Computed values

* α-SnSe (Pnma): vdW-DF3-opt2, under hydrostatic pressure hydrostatic bulk modulus 31 GPa